Calculated properties

- Mg2ScCr3S8 in R-3m: r2SCAN+rVV10, quasi-harmonic to first order, at constant pressure, with the electrons' part, if any CP (r²SCAN, T = 300 K) 308 J/(mol K)
- YMgO in Cmce: r2SCAN, quasi-harmonic to first order, at constant pressure, with the electrons' part, if any CP (r²SCAN, T = 300 K) 66.3 J/(mol K)